Task: estimate the DFT (LDA) result for cubic SrMgAl4 (space group F-43m).
Answer: conventional cell volume (24 atoms) 491.5 Å³

Q: What does PET-MAD-S 1.6+D3(BJ) (machine-learned potential) give for trigonal Se (space group P3221) (remark: doubtful: it relaxed to a cell whose proportions differ from the given one's by over 8%)?
A: The conventional cell volume is 82.62 Å³, the number of atoms in the cell is 3 and the volume per atom is 27.54 Å³.

Task: estimate the DFT (LDA) result for monoclinic ordered In0.25Ga0.25Al0.5As0.5Sb0.5 (space group Pm).
Answer: conventional cell volume 212.3 Å³ and number of atoms in the cell 8

Task: estimate the TM result for tetragonal ScPd2Ga (space group P4/mmm).
Answer: conventional cell volume 64.09 Å³, number of atoms in the cell 4 and volume per atom 16.02 Å³

Q: What does hybrid DFT (HSE06) give for Ba2Al2SnGeN6 (space group P21)?
A: The conventional cell volume is 349.4 Å³ and the number of formula units Z is 2.

Task: estimate the MACE-MPA-0 (machine-learned potential) result for tetragonal Au3In4Sn (space group P4mm) (remark: doubtful: it relaxed to a cell whose proportions differ from the given one's by over 8%).
Answer: conventional cell volume (8 atoms) 185.5 Å³ and volume per atom 23.19 Å³

Task: estimate the DFT-PBE result for trigonal Mn2MgF6 (space group P-3m1) (remark: not the ground state).
Answer: conventional cell volume (9 atoms) 103.0 Å³

Q: What does r²SCANh give for tetragonal BiAl2S4 (space group P4/nnc)?
A: The conventional cell volume (Z = 4) is 691.0 Å³.

Q: What does DFT-PBEsol give for Y2MoWO8 (space group C2)?
A: The conventional cell volume (24 atoms) is 286.3 Å³.

Task: estimate the PBE0 result for PbFCl-type SrClF.
Answer: conventional cell volume (Z = 2) 119.8 Å³

Q: What does r²SCAN+rVV10 give for orthorhombic HfVFe (space group Imma)?
A: The conventional cell volume is 181.0 Å³ and the number of formula units Z is 4.

Q: What does DFT-PBEsol give for rhombohedral Ag2Ge2O3 (space group R-3m)?
A: The conventional cell volume (hexagonal axes, 21 atoms) is 298.2 Å³.